Computed values

| Formula | Space group | Case | Method | Result |
|---|---|---|---|---|
| DyWO4Br | P-1 | - | DFT (r2SCAN) | me* 1.70 m_0 |
| cubic diamond (carbon) | - | Al_C–P_C center | hybrid DFT (HSE06) | metastable (-/2-) thermodynamic transition level above the valence band edge 4.44 eV; metastable (-/2-) thermodynamic transition level below the conduction band edge 0.86 eV |
| Cs2BaHgF6 | Fm-3m | - | DFT (r2SCAN) | computed smallest direct gap 4.39 eV; bandgap calculated with spin–orbit coupling (SOC) 3.75 eV |
| SrBe2PAs | I4mm | - | DFT (r2SCAN) | reciprocal of the direction-averaged inverse hole effective mass 0.234 m_0 |
| Li2GaMoF8 | Cmmm | - | r2SCAN+U | electron effective mass along c 0.83 m_0; electron m* (∥ b) 1.3 m_0; electron effective mass along [100] 1.5 m_0 |
| Li2MgIr | P-43m | - | DFT (r2SCAN) | imaginary dielectric function ε2 (interband only) at 0.5 eV 14; imaginary dielectric function ε2 (interband only) at 0.75 eV 19; imaginary dielectric function ε2 (interband only) at 1 eV 37; imaginary dielectric function ε2 (interband only) at 1.25 eV 42; imaginary dielectric function ε2 (interband only) at 1.5 eV 31; imaginary dielectric function ε2 (interband only) at 2 eV 17 |
| Mg2MnI6 | P-31m | - | hybrid DFT (HSE06) | largest unsigned sphere-projected magnetic moment among manganese sites 4.63 Bohr magnetons |
| YSbF8 | P2_1/m | - | DFT (r2SCAN) | avg. Bader charge (Y) 2.43 e; avg. Bader charge (Sb) 3.42 e; avg. Bader charge (F) -0.73 e |